{"compound": "Ag2SiTe3", "space_group": "Imm2, no. 44", "method": "r²SCAN", "volume of the conventional unit cell [Å³]": 366.1, "number of formula units Z": 2, "volume per atom [Å³]": 30.51}
{"compound": "Cd3HgTe4", "space_group": "Fmm2, no. 42", "method": "r²SCAN", "volume of the conventional unit cell [Å³]": 1131, "number of formula units Z": 4}